formula; space group; theory; computed band gap [eV]
Mn3Fe; P4/mmm, no. 123; DFT (r2SCAN); 0.00
In3PAsSb; Imm2, no. 44; optB88-vdW; 0.00